Calculated properties

When CePO4 [Cmcm] is calculated with r²SCAN+U, the cell volume is 276.2 Å³ and the number of atoms in the cell is 24. We ran r²SCAN+rVV10 on CaLaAsSe [R3m] and found that its cell volume (hexagonal axes, 12 atoms) is 336.1 Å³. We ran DFT-r2SCAN on La2ScZnO [P4/mmm] and found that its cell volume (5 atoms) is 114.1 Å³. When B2 YbAg is calculated with DFT-r2SCAN, the cell volume (Z = 1) is 47.32 Å³. When NbMo4 [P-1] is calculated with DFT-r2SCAN, the cell volume (5 atoms) is 80.27 Å³ and the volume per atom is 16.05 Å³. We ran DFT-PBEsol on hexagonal-diamond Ge and found that its cell volume (4 atoms) is 91.83 Å³ and its volume per atom is 22.96 Å³. When Cs6Au2I3Br [C2] is calculated with DFT-HSE06, the cell volume is 1334 Å³, the number of atoms in the cell is 24 and the volume per atom is 55.58 Å³. We ran DFT-r2SCAN on CrNiAs [P-62m] and found that its cell volume (9 atoms) is 121.2 Å³ and its volume per atom is 13.47 Å³. When KTl2NbO4 [Pmn21] is calculated with r²SCAN+rVV10, the cell volume (16 atoms) is 344.5 Å³. When YCuGe [P63mc] is calculated with DFT (LDA), the cell volume (Z = 2) is 106.5 Å³. When BaAl2Se4 [I422] is calculated with DFT-PBEsol, the cell volume is 390.6 Å³, the number of atoms in the cell is 14 and the volume per atom is 27.90 Å³. When W2NbC2Si [Amm2] is calculated with MACE-MPA-0 (machine-learned potential), the cell volume is 149.7 Å³ and the number of formula units Z is 2. When Al3P2As [I-4m2] is calculated with GFN1-xTB (tight binding), the cell volume is 257.6 Å³ and the number of atoms in the cell is 12. We ran DFT (LDA) on CdSe [Fm-3m] and found that its cell volume is 175.5 Å³, its number of atoms in the cell is 8 and its volume per atom is 21.94 Å³. We ran DFT-PBEsol on LaPdGeN [P4/nmm] and found that its cell volume (Z = 2) is 136.9 Å³. We ran DFT-r2SCAN on Pd2PtCu [Cmmm] and found that its cell volume (8 atoms) is 114.1 Å³. We ran r²SCAN+rVV10 on CmPS3 [P21/c] and found that its cell volume (20 atoms) is 437.8 Å³. We ran DFT-r2SCAN on Hf3Pd12Al [P4/mmm] and found that its cell volume is 247.4 Å³ and its number of formula units Z is 1. We ran PET-MAD-S 1.6 (machine-learned potential) on Ruddlesden-Popper Sr2TiO4 and found that its cell volume is 190.8 Å³ and its number of atoms in the cell is 14. We ran MACE-MPA-0 (machine-learned potential) on cubic TiH2 and found that its cell volume is 85.09 Å³ and its number of formula units Z is 4. We ran r²SCAN+D4 on Nb5Ge3 [I4/mcm] and found that its cell volume is 530.2 Å³ and its number of formula units Z is 4. We ran DFT-PBEsol on L12 FePd3 [Pm-3m] and found that its cell volume (Z = 1) is 55.97 Å³. When BaCa4Zn [P4/mmm] is calculated with DFT-PBEsol, the cell volume is 222.0 Å³, the number of atoms in the cell is 6 and the volume per atom is 36.99 Å³. We ran DFT (LDA) on Pb2SnI6 [P-3m1] and found that its cell volume (9 atoms) is 338.8 Å³ and its volume per atom is 37.65 Å³.